Simulation summary

Q: What does r²SCAN with HSE06 band edges give for Tm on Cu's site in Cu2Ga2TeS3 (C2) (remark: further charges may be stable)?
A: The unpaired electrons outside 4f shells (charge +2) is 0.00, the unpaired electrons outside 4f shells (charge +1) is 1 and the unpaired electrons outside 4f shells (charge 0) is 0.00.

Q: What does r²SCAN with HSE06 band edges give for a zirconium-for-neodymium substitution (Zr_Nd) in monoclinic NdSO₅H (P2₁/c)?
A: The unpaired electrons outside 4f shells (charge +1) is 0.00, the unpaired electrons outside 4f shells (charge 0) is 1 and the unpaired electrons outside 4f shells (charge -1) is 0.00.

Task: estimate the r²SCAN with HSE06 band edges result for Tm on Ca's site in Ca2ZnN2 (I4/mmm) (remark: further charges may be stable).
Answer: unpaired electrons outside 4f shells (charge +1) 0.00 and unpaired electrons outside 4f shells (charge 0) 1

Q: What does r²SCAN+rVV10 with HSE06 band edges give for a praseodymium-for-sodium substitution (Pr_Na) in antifluorite Na₂Se (remark: further charges may be stable)?
A: The unpaired electrons outside 4f shells (charge +2) is 0.00 and the unpaired electrons outside 4f shells (charge +1) is 1.

Q: What does r²SCAN with HSE06 band edges give for Ho on Sr's site in Sr2TiO(PO4)2 (Cc) (site 4a at 0 0.38 0.5) (remark: further charges may be stable)?
A: The unpaired electrons outside 4f shells (charge +1) is 0.00 and the unpaired electrons outside 4f shells (charge 0) is 1.

Q: What does r²SCAN with HSE06 band edges give for a thulium-for-gold substitution (Tm_Au) in rhombohedral AuOF (R3̄)?
A: The unpaired electrons outside 4f shells (charge +1) is 1 and the unpaired electrons outside 4f shells (charge 0) is 0.00.

Q: What does r²SCAN+rVV10 with HSE06 band edges give for interstitial Tm in TmOI (P4/nmm)?
A: The unpaired electrons outside 4f shells (charge +3) is 0.00, the unpaired electrons outside 4f shells (charge +2) is 1, the unpaired electrons outside 4f shells (charge +1) is 2, the unpaired electrons outside 4f shells (charge 0) is 3 and the unpaired electrons outside 4f shells (charge -1) is 4.

Task: estimate the r²SCAN with HSE06 band edges result for Nd on Ca's site in CaIn2F8 (C2/m).
Answer: unpaired electrons outside 4f shells (charge +1) 0.00, unpaired electrons outside 4f shells (charge 0) 1 and unpaired electrons outside 4f shells (charge -1) 0.00